First-principles data

PBEsol+D3 predicts that beta-Sn3N4 (P63/m) has a unit-cell volume (14 atoms) of 235.4 Å³.
DFT-PBE predicts that Sc3In (Fm-3m) has a volume of the conventional unit cell of 372.5 Å³ and a number of formula units Z of 4.
SevenNet-0 (machine-learned potential) predicts that Ni4Pt4FeMn2 (Immm, No. 71) (remark: doubtful: it relaxed to a cell whose proportions differ from the given one's by over 8%) has a volume of the conventional unit cell of 291.8 Å³ and a number of atoms in the cell of 22.
DFT-PBE gives Bi4CsTe6 (C2/m, No. 12) a cell volume V of 3406 Å³ and a number of atoms in the cell of 88.
DFT-r2SCAN predicts that AlPtCoTi (F222, No. 22) has a volume of the conventional unit cell of 217.0 Å³ and a number of atoms in the cell of 16.
PET-OMat-S (machine-learned potential) gives PtFeHfSi2 (I-4m2, No. 119) a unit cell volume (10 atoms) of 147.3 Å³.
DFT-r2SCAN predicts that HfMgN2 (I4_1/amd, No. 141) has a cell volume V of 177.9 Å³, a number of atoms in the cell of 16 and a volume per atom of 11.12 Å³.
EAM (force field) gives AlCoTi2 (I4/mmm, No. 139) (remark: doubtful: it relaxed to a cell whose proportions differ from the given one's by over 8%) a cell volume V (Z = 4) of 252.0 Å³.
DFT-r2SCAN predicts that RhIrPt (I4mm) has a volume of the conventional unit cell (18 atoms) of 259.2 Å³ and a volume per atom of 14.40 Å³.
SevenNet-l3i5 (machine-learned potential) predicts that Pb3TiO6 (P4/mmm, No. 123) has a unit cell volume of 143.0 Å³ and a number of atoms in the cell of 10.
DFT-PBEsol gives Ga4N2AsSb (P3m1, No. 156) a cell volume (8 atoms) of 136.9 Å³ and a volume per atom of 17.11 Å³.
revTPSS gives Ti3Hf2N4 (P-3m1, No. 164) a unit cell volume of 102.8 Å³, a number of atoms in the cell of 9 and a volume per atom of 11.42 Å³.
r2SCAN+rVV10 predicts that AlPNCl5 (P-1) has a unit cell volume of 413.4 Å³, a number of formula units Z of 2 and a volume per atom of 25.84 Å³.
DFT-r2SCAN gives Pd2HgSn3 (R3m) a volume of the unit cell (hexagonal axes, 18 atoms) of 401.8 Å³ and a volume per atom of 22.32 Å³.
r2SCAN+rVV10 gives Ag4SbSe4Br (I-4, No. 82) a volume of the conventional unit cell (Z = 2) of 513.2 Å³.
r2SCAN+rVV10 predicts that CsReCl6 (R-3) has a conventional cell volume (hexagonal axes) of 648.0 Å³, a number of formula units Z of 3 and a volume per atom of 27.00 Å³.
DFT (LDA) gives GeGa2Te4 (I-4m2, No. 119) a unit cell volume (Z = 2) of 367.8 Å³.
DFT-r2SCAN predicts that Rb3SbBr6 (Fm-3m, No. 225) has a unit cell volume of 1719 Å³ and a number of atoms in the cell of 40.
DFT-r2SCAN gives Bi2LaLiCs2 (P4_2/nmc, No. 137) a unit cell volume (12 atoms) of 524.5 Å³ and a volume per atom of 43.71 Å³.
DFT-r2SCAN predicts that MoN (P-6m2, No. 187) has a unit cell volume (Z = 9) of 180.0 Å³.
MS-PBEl predicts that NiMnTiHf (P4mm, No. 99) has a unit cell volume of 57.40 Å³ and a number of atoms in the cell of 4.
DFT-PBE gives MgWO4 (Imm2) a unit cell volume (36 atoms) of 1102 Å³.
DFT-r2SCAN gives HfGd2N3 (P-3m1, No. 164) a unit cell volume (6 atoms) of 83.04 Å³ and a volume per atom of 13.84 Å³.
DFT-PBEsol gives ScGe (Pnma, No. 62) a unit-cell volume (8 atoms) of 148.4 Å³ and a volume per atom of 18.56 Å³.
vdW-DF3-opt2 predicts that Au2V (Cmcm, No. 63) has a unit cell volume (12 atoms) of 195.5 Å³ and a volume per atom of 16.29 Å³.
GFN1-xTB (tight binding) predicts that In2AlGaN4 (Pm) has a unit-cell volume (16 atoms) of 237.7 Å³.
HSE06+D3(BJ) predicts that ZrSe2 (R-3m, No. 166) has a unit cell volume (hexagonal axes, 27 atoms) of 648.4 Å³.
DFT-r2SCAN predicts that CoIr3 (C2/m) has a conventional cell volume (Z = 2) of 108.2 Å³.
r2SCAN+rVV10 gives GeInSbSe (P3m1, No. 156) a unit cell volume (Z = 1) of 118.7 Å³.
DFT-r2SCAN gives CoLiB4 (Cmmm, No. 65) a cell volume V of 193.9 Å³ and a number of atoms in the cell of 24.
MACE-MPA-0 (machine-learned potential) gives RuKO3 (R-3, No. 148) a volume of the conventional unit cell (hexagonal axes) of 463.8 Å³ and a number of atoms in the cell of 30.
rev-vdW-DF2 predicts that InGeTe3 (R-3, No. 148) has a cell volume V (hexagonal axes) of 956.1 Å³ and a number of atoms in the cell of 30.